Calculated properties

With DFT (r2SCAN), we obtain for KLaTi₂O₆ (Amm2, no. 38) a volume of the unit cell (Z = 2) of 239.4 Å³ and a volume per atom of 11.97 Å³. Calculations on MgZn₃S₂Se₂ (R3m, no. 160) with MACE-MPA-0 (machine-learned potential) yield a volume of the unit cell (hexagonal axes, 24 atoms) of 438.8 Å³. With DFT-PBE, we obtain for CoNiAs2 (P-3m1) a volume of the unit cell (Z = 1) of 56.87 Å³ and a volume per atom of 14.22 Å³. With hybrid DFT (HSE06), we obtain for NbCr₄Al₃ (P4/mmm, no. 123) a volume of the unit cell (8 atoms) of 118.2 Å³. With SevenNet-0 (machine-learned potential), we obtain for MgNbCo₂ (Fm-3m, no. 225) a volume of the unit cell (Z = 4) of 222.0 Å³ and a volume per atom of 13.87 Å³. Calculations on Na₃MgP₂O₆N (C222₁, no. 20) with r2SCAN+rVV10 yield a volume of the unit cell (52 atoms) of 618.8 Å³. Calculations on MgPd₅Al₂ (I4/mmm, no. 139) with PET-MAD-S 1.6 (machine-learned potential) yield a volume of the unit cell (Z = 2) of 236.5 Å³. Calculations on Na₂CdSiSeS₃ (Cm, no. 8) with DFT (r2SCAN) yield a volume of the unit cell (Z = 2) of 346.1 Å³. With DFT-PBEsol, we obtain for Ta₃WMo₂ (P4/mmm, no. 123) a volume of the unit cell (Z = 1) of 98.30 Å³ and a volume per atom of 16.38 Å³. With DFT (r2SCAN), we obtain for Sc₆Pt₂O (P2₁/c, no. 14) a volume of the unit cell (18 atoms) of 333.2 Å³ and a volume per atom of 18.51 Å³. Calculations on rock-salt aluminium arsenide (Fm-3m, no. 225) with GFN1-xTB (tight binding) yield a volume of the unit cell (8 atoms) of 132.5 Å³. Calculations on Sb₂Se₂S (C2/m, no. 12) with HSE06+D3(BJ) yield a volume of the unit cell of 243.9 Å³, a number of atoms in the cell of 10 and a volume per atom of 24.39 Å³. With r2SCAN+rVV10, we obtain for pilsenite (Bi₄Te₃) (R-3m, no. 166) a volume of the unit cell (hexagonal axes, 21 atoms) of 729.8 Å³. Calculations on BiSb3 (R-3m) with DFT (r2SCAN) yield a volume of the unit cell (hexagonal axes) of 794.3 Å³, a number of atoms in the cell of 24 and a volume per atom of 33.10 Å³. With rev-vdW-DF2, we obtain for PbSnCO (P3m1, no. 156) a volume of the unit cell (Z = 1) of 76.85 Å³ and a volume per atom of 19.21 Å³. With DFT (r2SCAN), we obtain for Cs₂YbCl₄ (I4/mmm, no. 139) a volume of the unit cell of 501.0 Å³, a number of formula units Z of 2 and a volume per atom of 35.78 Å³. With DFT-PBE, we obtain for SnPb₃Te₄ (Pm-3m, no. 221) a volume of the unit cell (Z = 1) of 278.6 Å³ and a volume per atom of 34.83 Å³. Calculations on rock-salt LaN (Fm-3m) with DFT-PBE yield a volume of the unit cell (8 atoms) of 149.5 Å³ and a volume per atom of 18.68 Å³. Calculations on La₂PtTe (R-3m, no. 166) with DFT-PBEsol yield a volume of the unit cell (hexagonal axes) of 358.0 Å³ and a number of formula units Z of 3. Calculations on NaMg2AlSeS3 (Cm) with DFT-PBEsol yield a volume of the unit cell (Z = 2) of 373.0 Å³. With DFT (r2SCAN), we obtain for TmMn₆Ge₆ (P6/mmm, no. 191) a volume of the unit cell of 187.8 Å³ and a number of formula units Z of 1. Calculations on rorisite (CaClF) (P4/nmm) with DFT (r2SCAN) yield a volume of the unit cell (6 atoms) of 102.7 Å³. Calculations on TaRhP (Pnma) with DFT (r2SCAN) yield a volume of the unit cell (Z = 4) of 168.8 Å³. Calculations on NbSCl (Pnnm) with HSE06+D3 yield a volume of the unit cell (12 atoms) of 219.4 Å³.